First-principles data

[DFT-PBE] tetragonal RuTiSr2O6 (P4/mmm): total spin moment = 0.20 μB/formula unit
[DFT-r2SCAN] Li2TbMg4 (I4/mmm) (remark: 4f moments left out): total spin moment = 0.00 μB/formula unit
[DFT-HSE06] Na2TiO2S (C2/c): total spin moment = 0.00 μB/formula unit
[r2SCAN+U+rVV10] triclinic Fe3Si4O12 (P-1): total spin moment = 0.00 μB/formula unit
[optB88-vdW] rhombohedral MnLaP2 (R-3m) (remark: another spin order may be lower): total spin moment = 2.55 μB/formula unit
[DFT-PBEsol] monoclinic Ga9Mn3Y (C2/m) (remark: another spin order may be lower): total spin moment = 4.60 μB/formula unit
[DFT-r2SCAN] tetragonal Y2SiSe (I41/amd): total spin moment = 0.00 μB/formula unit
[DFT-HSE06] WO2 (Pbcn): total spin moment = 0.00 μB/formula unit
[r2SCAN+U] triclinic Ni3Ba2F12 (P-1) (remark: the magnetic order is undecided): total spin moment = 4.00 μB/formula unit
[vdW-DF-cx] orthorhombic ScI2F (Immm): total spin moment = 0.00 μB/formula unit
[DFT-r2SCAN] cubic Al3Ta3C (Fd-3m): total spin moment = 0.00 μB/formula unit
[r2SCAN+rVV10] tetragonal AlZn2CuSe4 (I-42m): total spin moment = 0.00 μB/formula unit